Computed values

r2SCAN run on hexagonal NiMnAs (P6̄2m, No. 189) finished: constant-volume heat capacity at 50 K = 19.8 J/(mol K), constant-volume heat capacity at 100 K = 47.4 J/(mol K), constant-volume heat capacity at 200 K = 65.7 J/(mol K), constant-volume heat capacity at 298 K = 70.5 J/(mol K), constant-volume heat capacity at 600 K = 73.8 J/(mol K), constant-volume heat capacity at 1000 K = 74.4 J/(mol K)